crystal  space group  method  result
wurtzite lithium fluoride  -  PBE0  unit-cell volume 39.96 Å³; number of formula units Z 2
Ga₄NPAs₂  R3m  MACE-MPA-0 (machine-learned potential)  conventional cell volume (hexagonal axes) 479.8 Å³; number of formula units Z 3; volume per atom 19.99 Å³
Sb₂TeSe  P3m1  rev-vdW-DF2  unit cell volume 359.8 Å³; number of formula units Z 3; volume per atom 29.98 Å³
YCuSTe  R-3m  r²SCAN  volume of the unit cell (hexagonal axes, 24 atoms) 568.1 Å³; volume per atom 23.67 Å³